Simulation summary

HSE06 + SOC predicts that the Zn0.4375Cd0.5625Se/Zn0.125Cd0.25Mg0.625S0.125Se0.125Te0.75 heterojunction grown on GaSb(001) has a conduction band offset Ec(Zn0.125Cd0.25Mg0.625S0.125Se0.125Te0.75) − Ec(Zn0.4375Cd0.5625Se) of 0.869 eV, a valence band offset Ev(Zn0.4375Cd0.5625Se) − Ev(Zn0.125Cd0.25Mg0.625S0.125Se0.125Te0.75) of -0.257 eV, a computed energy gap of Zn0.4375Cd0.5625Se of 1.51 eV and a computed energy gap of Zn0.125Cd0.25Mg0.625S0.125Se0.125Te0.75 of 2.12 eV.
a dielectric-dependent hybrid + SOC gives β-Ga2O3/β-AlGaO3 on β-Al1.25In0.25Ga0.5O3(001) a conduction band offset Ec(β-AlGaO3) − Ec(β-Ga2O3) of 0.942 eV, a computed energy gap of β-Ga2O3 of 5.149 eV and a computed energy gap of β-AlGaO3 of 6.187 eV.